Computed values

In2TeS4 (Pmma) / r2SCAN meta-GGA / unit cell volume 393.3 Å³ / number of formula units Z 2
K3SbTe3 (R3m) / SevenNet-0 (machine-learned potential) / unit cell volume (hexagonal axes, 21 atoms) 883.3 Å³